DFT results

According to r2SCAN meta-GGA, MgNi on an a-HfO$_{2}$ substrate (remark: a learned potential made the glass; this method failed a lab check: effective work function on HfO₂) has an effective work function of 3.42 eV. According to r2SCAN meta-GGA, NiTi$_{2}$W (space group Fm$\bar{3}$m, #225) has a formation energy of -0.15 eV/atom.